Computed values

At the r2SCAN level, Al$_{3}$Fe$_{2}$Ir (space group P4/mmm) shows a formation energy relative to the convex hull of 84 meV atom⁻¹, a cohesive energy (E$_{coh}$) of 5.01 eV per atom, a Fermi-level density of states of 0.41 per eV per atom, a γ$_{band}$ of 5.82 mJ/(mol K²), a D$_{calc}$ of 8.25 g/cc and a DFT+SOC formation energy of -0.460 eV per atom.

At the r2SCAN level, Ag$_{2}$GaRh (space group P4/mmm) shows a formation energy relative to the convex hull of 231 meV atom⁻¹, a cohesive energy (E$_{coh}$) of 3.64 eV per atom, a Fermi-level density of states of 0.21 per eV per atom, a γ$_{band}$ of 2.00 mJ/(mol K²) and a D$_{calc}$ of 10.38 g/cc.

At the r2SCAN level, GeIr$_{5}$Ti$_{6}$ (space group C2/m) shows a formation energy relative to the convex hull of 50 meV atom⁻¹, a cohesive energy (E$_{coh}$) of 6.50 eV per atom, a Fermi-level density of states of 0.45 per eV per atom, a γ$_{band}$ of 12.7 mJ/(mol K²), a D$_{calc}$ of 12.23 g/cc and a DFT+SOC formation energy of -0.859 eV per atom.

According to r2SCAN, Fe$_{4}$Pd$_{2}$Pt$_{3}$ (space group C2/m) has a formation energy relative to the convex hull of 31 meV atom⁻¹, a cohesive energy (E$_{coh}$) of 5.13 eV per atom, a Fermi-level density of states of 0.65 per eV per atom, a γ$_{band}$ of 13.86 mJ/(mol K²), a D$_{calc}$ of 13.41 g/cc and a DFT+SOC formation energy of -0.240 eV per atom.

According to r2SCAN, AgGa$_{2}$Mn (space group P4/mmm) has a formation energy relative to the convex hull of 72 meV atom⁻¹, a cohesive energy (E$_{coh}$) of 3.01 eV per atom, a Fermi-level density of states of 0.28 per eV per atom, a γ$_{band}$ of 2.64 mJ/(mol K²) and a D$_{calc}$ of 8.13 g/cc.

At the r2SCAN level, GaIrRuSi (space group F$\bar{4}$3m) shows a formation energy relative to the convex hull of 74 meV atom⁻¹, a cohesive energy (E$_{coh}$) of 5.74 eV per atom, a Fermi-level density of states of 0.14 per eV per atom, a γ$_{band}$ of 1.28 mJ/(mol K²), a D$_{calc}$ of 12.39 g/cc and a DFT+SOC formation energy of -0.499 eV per atom.

At the r2SCAN level, Ca$_{7}$Ge$_{6}$La$_{4}$ (space group C2/m) shows a formation energy relative to the convex hull of 71 meV atom⁻¹, a cohesive energy (E$_{coh}$) of 3.86 eV per atom, a Fermi-level density of states of 0.21 per eV per atom, a γ$_{band}$ of 8.3 mJ/(mol K²) and a D$_{calc}$ of 4.22 g/cc.

According to r2SCAN, AgCuPd (space group I4mm) has a formation energy relative to the convex hull of 49 meV atom⁻¹, a cohesive energy (E$_{coh}$) of 3.67 eV per atom, a Fermi-level density of states of 0.29 per eV per atom, a γ$_{band}$ of 2.01 mJ/(mol K²) and a D$_{calc}$ of 10.59 g/cc.

According to r2SCAN, CoDyIn$_{5}$ (space group P4/mmm) has a formation energy relative to the convex hull of 0.0 meV atom⁻¹, a Fermi-level density of states of 0.31 per eV per atom, a γ$_{band}$ of 5.11 mJ/(mol K²) and a D$_{calc}$ of 8.63 g/cc.

According to r2SCAN, NiPPd (space group P4/nmm) has a formation energy relative to the convex hull of 32 meV atom⁻¹, a cohesive energy (E$_{coh}$) of 4.53 eV per atom, a Fermi-level density of states of 0.61 per eV per atom, a γ$_{band}$ of 4.35 mJ/(mol K²) and a D$_{calc}$ of 8.46 g/cc.

According to r2SCAN, CuNi$_{3}$ (space group P6$_{3}$/mmc) has a formation energy relative to the convex hull of 67 meV atom⁻¹, a cohesive energy (E$_{coh}$) of 4.40 eV per atom, a Fermi-level density of states of 0.76 per eV per atom, a γ$_{band}$ of 7.16 mJ/(mol K²) and a D$_{calc}$ of 9.27 g/cc.

At the r2SCAN level, La2CuIrO6 (space group P21/c) shows a formation energy relative to the convex hull of 22 meV atom⁻¹, a cohesive energy (E$_{coh}$) of 5.89 eV per atom, a Fermi-level density of states of 0.19 per eV per atom, a γ$_{band}$ of 4.5 mJ/(mol K²), a D$_{calc}$ of 8.32 g/cc and a DFT+SOC formation energy of -2.309 eV per atom.

According to r2SCAN, V2NiPd9 (space group P4/mmm) has a formation energy relative to the convex hull of 31 meV atom⁻¹, a cohesive energy (E$_{coh}$) of 4.43 eV per atom, a Fermi-level density of states of 1.12 per eV per atom, a γ$_{band}$ of 31.8 mJ/(mol K²) and a D$_{calc}$ of 10.74 g/cc.

At the r2SCAN level, Sc2CoAl3 (space group P63/mmc) shows a formation energy relative to the convex hull of 0.0 meV atom⁻¹, a cohesive energy (E$_{coh}$) of 4.46 eV per atom, a Fermi-level density of states of 0.23 per eV per atom, a γ$_{band}$ of 3.18 mJ/(mol K²) and a D$_{calc}$ of 3.85 g/cc.

At the r2SCAN level, C$_{2}$PuW (space group Pnma) shows a formation energy relative to the convex hull of 0.0 meV atom⁻¹, a cohesive energy (E$_{coh}$) of 6.90 eV per atom, a Fermi-level density of states of 0.20 per eV per atom, a γ$_{band}$ of 1.92 mJ/(mol K²), a D$_{calc}$ of 14.37 g/cc and a DFT+SOC formation energy of -0.325 eV per atom.

According to r²SCAN+rVV10, AgCa$_{2}$Cl$_{9}$Cs$_{3}$ (space group P$\bar{3}$m1) has a formation energy relative to the convex hull of 53 meV atom⁻¹, a cohesive energy (E$_{coh}$) of 3.66 eV per atom, a Fermi-level density of states of 0.53 per eV per atom, a γ$_{band}$ of 18.8 mJ/(mol K²) and a D$_{calc}$ of 3.38 g/cc.

At the r2SCAN level, AgGa$_{3}$Sr$_{4}$ (space group Pmm2) shows a formation energy relative to the convex hull of 49 meV atom⁻¹, a cohesive energy (E$_{coh}$) of 2.72 eV per atom, a Fermi-level density of states of 0.85 per eV per atom, a γ$_{band}$ of 15.92 mJ/(mol K²) and a D$_{calc}$ of 4.42 g/cc.

According to r²SCAN+rVV10, BaBi$_{4}$SrZn$_{2}$ (space group I4mm) has a formation energy relative to the convex hull of 13 meV atom⁻¹, a cohesive energy (E$_{coh}$) of 2.80 eV per atom, a Fermi-level density of states of 0.15 per eV per atom, a γ$_{band}$ of 2.80 mJ/(mol K²), a D$_{calc}$ of 8.13 g/cc and a DFT+SOC formation energy of -0.573 eV per atom.

At the r2SCAN level, Ag$_{4}$F$_{12}$Sr (space group Im$\bar{3}$m) shows a formation energy relative to the convex hull of 36 meV atom⁻¹, a cohesive energy (E$_{coh}$) of 3.16 eV per atom, a Fermi-level density of states of 0.35 per eV per atom, a γ$_{band}$ of 14.1 mJ/(mol K²) and a D$_{calc}$ of 4.27 g/cc.

According to r2SCAN, Mn$_{6}$NiRh$_{5}$ (space group Immm) has a formation energy relative to the convex hull of 0.0 meV atom⁻¹, a cohesive energy (E$_{coh}$) of 4.68 eV per atom, a Fermi-level density of states of 0.60 per eV per atom, a γ$_{band}$ of 16.8 mJ/(mol K²) and a D$_{calc}$ of 9.16 g/cc.

At the r2SCAN level, EuFeH$_{8}$Mg$_{2}$ (space group P$\bar{3}$m1) shows a formation energy relative to the convex hull of 0.0 meV atom⁻¹, a cohesive energy (E$_{coh}$) of 2.84 eV per atom, a Fermi-level density of states of 0.05 per eV per atom, a γ$_{band}$ of 1.3 mJ/(mol K²) and a D$_{calc}$ of 4.01 g/cc.

At the r2SCAN level, GaV$_{7}$ (space group I4/mmm) shows a formation energy relative to the convex hull of 40 meV atom⁻¹, a cohesive energy (E$_{coh}$) of 4.55 eV per atom, a Fermi-level density of states of 0.78 per eV per atom, a γ$_{band}$ of 14.72 mJ/(mol K²) and a D$_{calc}$ of 6.47 g/cc.

According to r2SCAN, Sc4BiSbN (space group Cmcm) has a formation energy relative to the convex hull of 64 meV atom⁻¹, a cohesive energy (E$_{coh}$) of 4.86 eV per atom, a Fermi-level density of states of 0.68 per eV per atom, a γ$_{band}$ of 11.20 mJ/(mol K²), a D$_{calc}$ of 6.05 g/cc and a DFT+SOC formation energy of -1.173 eV per atom.

At the r2SCAN level, CaPt$_{2}$Si$_{2}$ (space group P4/nmm) shows a formation energy relative to the convex hull of 0.0 meV atom⁻¹, a cohesive energy (E$_{coh}$) of 5.57 eV per atom, a Fermi-level density of states of 0.41 per eV per atom, a γ$_{band}$ of 4.80 mJ/(mol K²), a D$_{calc}$ of 9.30 g/cc and a DFT+SOC formation energy of -1.001 eV per atom.